Simulation summary

[r²SCAN+U] Li2NiO3 (C2/m): energy to give off O2 = 2.13 eV per molecule, mass that the first step gives off as O2 = 13.3 %
[LDA] rock-salt lithium iodide: mean electron effective mass = 0.58 electron masses
[r²SCAN] GdPt2Pb (P63/mmc, hexagonal): density = 14.67 g/cm³, cohesive energy = 5.37 eV/atom, states at Fermi level = 0.49 per eV per atom
[r²SCAN] HfIr (P213, cubic): formation energy = -0.87 eV per atom [measured: HfIr (phase not stated): formation enthalpy -196.1 kJ/mol (crystal structure not reported)]
[r²SCAN+U] Pb2FeO2(PO4) (Cmcm, orthorhombic): formation energy = -1.81 eV per atom
[GGA-PBEsol] blue gold (AuIn2): lowest optical phonon at the zone centre (negative if imaginary) = 116.4 cm⁻¹, electron-phonon coupling constant λ = 0.391, electrons' mean free path at 300 K = 15.31 nm
[r²SCAN] Hf2CO (R3m, rhombohedral), on the lattice of Hf2CN: density of states within about 0.2 eV of the Fermi level = 0.310 states/eV per atom, Drude plasma energy (mean over directions) = 3.136 eV, Drude plasma energy (in the basal plane) = 2.994 eV, Drude plasma energy (along c) = 3.402 eV, resistivity times mean free path, ρλ (mean over directions) = 23.30 10⁻¹⁶ Ω m², resistivity times mean free path, ρλ (in the basal plane) = 27.04 10⁻¹⁶ Ω m²
[r²SCAN] BaCrRuH6 (Cc, monoclinic): formation energy = -0.32 eV per atom
[r²SCAN+rVV10] KLiS (P4/nmm, tetragonal): net magnetic moment = 0.00 μB per atom
[r²SCAN] CoMnSi2N4 (Pc, monoclinic): theoretical band gap = 1.28 eV
[r²SCAN] Zr2N2S (P-3m1), +3% biaxial strain in the (0001) plane: energy relative to the unstrained cell = 26.00 meV/atom, mean in-plane stress, positive in tension = 9.093 GPa
[r²SCAN] Li2CaMgCl6 (C2/c, monoclinic): net magnetic moment = 0.00 μB per atom